r2SCAN run on hexagonal Y3Mg3Rh2Pt [P-62m, #189] finished: Fermi-level DOS projected onto Y 4d orbitals (per eV per Y atom) = 0.94, Fermi-level DOS projected onto Rh 4d orbitals (per eV per Rh atom) = 0.38, Fermi-level DOS projected onto Pt 5d orbitals (per eV per Pt atom) = 0.14
r2SCAN run on orthorhombic La6MgFe2 [Immm, #71] finished: Fermi-level DOS projected onto La 5d orbitals (per eV per La atom) = 0.79, Fermi-level DOS projected onto La 4f orbitals (per eV per La atom) = 0.088, Fermi-level DOS projected onto Fe 3d orbitals (per eV per Fe atom) = 0.56
r2SCAN run on orthorhombic AgAu5In2 [Pbam, #55] finished: Fermi-level DOS projected onto Ag 4d orbitals (per eV per Ag atom) = 0.053, Fermi-level DOS projected onto Au 5d orbitals (per eV per Au atom) = 0.082, Fermi-level DOS projected onto In 5s orbitals (per eV per In atom) = 0.12, Fermi-level DOS projected onto In 5p orbitals (per eV per In atom) = 0.43
r2SCAN run on tetragonal CaPt3P [P4/nmm, #129] finished: Fermi-level DOS projected onto Ca 3d orbitals (per eV per Ca atom) = 0.10, Fermi-level DOS projected onto Pt 5d orbitals (per eV per Pt atom) = 0.44, Fermi-level DOS projected onto P 3p orbitals (per eV per P atom) = 0.54
r2SCAN run on monoclinic HfZr2Au6 [C2/m, #12] finished: Fermi-level DOS projected onto Hf 5d orbitals (per eV per Hf atom) = 1.03, Fermi-level DOS projected onto Zr 4d orbitals (per eV per Zr atom) = 0.81, Fermi-level DOS projected onto Au 5d orbitals (per eV per Au atom) = 0.077
r2SCAN run on Ni4Sn3Sb9 [Cm] finished: Fermi-level DOS projected onto Ni 3d orbitals (per eV per Ni atom) = 0.38, Fermi-level DOS projected onto Sn 5s orbitals (per eV per Sn atom) = 0.036, Fermi-level DOS projected onto Sn 5p orbitals (per eV per Sn atom) = 0.24, Fermi-level DOS projected onto Sb 5s orbitals (per eV per Sb atom) = 0.062, Fermi-level DOS projected onto Sb 5p orbitals (per eV per Sb atom) = 0.20
r2SCAN run on tetragonal Ca2Au7Ge [P-4m2, #115] finished: Fermi-level DOS projected onto Ca 3d orbitals (per eV per Ca atom) = 0.24, Fermi-level DOS projected onto Au 5d orbitals (per eV per Au atom) = 0.070, Fermi-level DOS projected onto Ge 4s orbitals (per eV per Ge atom) = 0.060, Fermi-level DOS projected onto Ge 4p orbitals (per eV per Ge atom) = 0.62
r2SCAN run on tetragonal Hf2TiPdN [P4/mmm, #123] finished: Fermi-level DOS projected onto Hf 5d orbitals (per eV per Hf atom) = 0.39, Fermi-level DOS projected onto Ti 3d orbitals (per eV per Ti atom) = 0.80, Fermi-level DOS projected onto Pd 4d orbitals (per eV per Pd atom) = 0.21, Fermi-level DOS projected onto N 2p orbitals (per eV per N atom) = 0.030
r2SCAN run on D019 Ni3Al finished: Fermi-level DOS projected onto Ni 3d orbitals (per eV per Ni atom) = 0.80, Fermi-level DOS projected onto Al 3p orbitals (per eV per Al atom) = 0.15
r2SCAN run on hexagonal EuTl3 [P63/mmc, #194] finished: Fermi-level DOS projected onto Eu 5d orbitals (per eV per Eu atom) = 0.61, Fermi-level DOS projected onto Eu 4f orbitals (per eV per Eu atom) = 0.38, Fermi-level DOS projected onto Tl 6s orbitals (per eV per Tl atom) = 0.080, Fermi-level DOS projected onto Tl 6p orbitals (per eV per Tl atom) = 0.47
r2SCAN run on orthorhombic Sr2Pd9Al16 [Immm, #71] finished: Fermi-level DOS projected onto Sr 4d orbitals (per eV per Sr atom) = 0.50, Fermi-level DOS projected onto Pd 4d orbitals (per eV per Pd atom) = 0.15, Fermi-level DOS projected onto Al 3p orbitals (per eV per Al atom) = 0.27
r2SCAN run on Pt2PdAl [P4/mbm] finished: Fermi-level DOS projected onto Pt 5d orbitals (per eV per Pt atom) = 1.09, Fermi-level DOS projected onto Pd 4d orbitals (per eV per Pd atom) = 0.26, Fermi-level DOS projected onto Al 3p orbitals (per eV per Al atom) = 0.11